First-principles data

With HSE06, we obtain for BaHfN2 in P4/nmm, No. 129 a conventional cell volume (8 atoms) of 143.0 Å³.
With r2SCAN, we obtain for HfMo in Cmme, No. 67 a volume of the unit cell of 148.2 Å³ and a number of atoms in the cell of 8.